{"compound": "orthorhombic AgAl2MgSr", "space_group": "Imm2", "method": "r2SCAN", "cell volume (Z = 2) [Å³]": 233.7}
{"compound": "cubic ordered Na0.75Li0.25Br", "space_group": "P-43m", "method": "LDA", "unit cell volume [Å³]": 239.1, "number of atoms in the cell": 8}
{"compound": "half-Heusler MnPtSn", "space_group": "F-43m", "method": "vdW-DF-cx", "cell volume V (Z = 4) [Å³]": 231.4}
{"compound": "monoclinic Cu2Ga2STe3", "space_group": "C2", "method": "HSE06+D3", "conventional cell volume [Å³]": 383.8, "number of formula units Z": 2}
{"compound": "monoclinic BrCl3Fr6H2", "space_group": "Cm", "method": "PET-MAD-S 1.6+D3(BJ) (machine-learned potential)", "volume of the conventional unit cell [Å³]": 947.8, "number of atoms in the cell": 24}
{"compound": "V6PtGe", "space_group": "Pm-3", "method": "r2SCAN", "unit cell volume [Å³]": 108.8, "number of formula units Z": 1}
{"compound": "monoclinic Bi2O9S3", "space_group": "P21/c", "method": "HSE06", "cell volume [Å³]": 868.0, "number of atoms in the cell": 56}
{"compound": "tetragonal Al6Ga2Li2Na2Ru7", "space_group": "P4/nmm", "method": "r2SCAN+rVV10", "conventional cell volume [Å³]": 631.6, "number of atoms in the cell": 38}
{"compound": "monoclinic H2Li2O5Se", "space_group": "P21", "method": "PBE+D3(BJ)", "unit cell volume [Å³]": 222.3, "number of formula units Z": 2, "volume per atom [Å³]": 11.12}
{"compound": "Al2B3", "space_group": "R-3m", "method": "r2SCAN", "cell volume V (hexagonal axes) [Å³]": 557.4, "number of atoms in the cell": 60}
{"compound": "C15 Au2Pb", "method": "revTPSS", "cell volume V (24 atoms) [Å³]": 504.7}
{"compound": "beta-diarsenic tritelluride", "space_group": "R-3m", "method": "HSE06+D3", "volume of the unit cell (hexagonal axes, Z = 3) [Å³]": 388.8}
{"compound": "Mg(OH)2", "space_group": "Cm", "method": "vdW-DF-cx", "volume of the conventional unit cell (Z = 4) [Å³]": 156.8}
{"compound": "EuBaHfTiO6", "space_group": "F-43m", "method": "MACE-MPA-0 (machine-learned potential)", "volume of the conventional unit cell [Å³]": 543.1, "number of formula units Z": 4, "volume per atom [Å³]": 13.58}
{"compound": "WMo2", "space_group": "P-3m1", "method": "LDA", "cell volume V [Å³]": 45.55, "number of formula units Z": 1}
{"compound": "monoclinic Cr2NiS4", "space_group": "C2/m", "method": "r2SCAN+rVV10", "unit cell volume [Å³]": 225.0, "number of formula units Z": 2, "volume per atom [Å³]": 16.07}